Computed values

formula, symmetry, system, functional, remark, net magnetic moment μ [Bohr magnetons per atom]
SrCaFe(PO₄)₂, "P1̄, #2", -, r²SCAN+U, -, 0.00
BaVMnP₂, "I4̄m2, #119", -, PBEsol, doubtful, 0.27
Ba₅Sr₂Ca₅, "C2/m, #12", -, r²SCAN, -, 0.00
MnCr₂O₈, "P3̄, #147", -, r²SCAN+U+rVV10, the magnetic order is undecided, 0.27
ilmenite NaNbO₃, -, -, HSE06+D3, -, 0.00
Ge3Te2S, P-3m1, -, r²SCAN+rVV10, -, 0.00
Y₃GeO₇, "C222₁, #20", -, r²SCAN, the magnetic order is undecided, 0.09
Ta₃NiO₈, "Cm, #8", -, LDA, -, 0.15
LaBiAl₂O₆, "Imm2, #44", -, r²SCAN, -, 0.00
MnPtF₆, "R3̄, #148", uniaxial strain ∥ [112̄0]: +3%, AM05, -, 0.00
Ca₂GdOsO₆, "C2/m, #12", -, r²SCAN, -, 0.00
Cr₂GaN MAX phase, -, -, r²SCAN, -, 0.00